Computed values

When Ba$_2$AlBiAs [P2$_1$/m, monoclinic] is calculated with r2SCAN+rVV10, the theoretical band gap is 0.0 eV.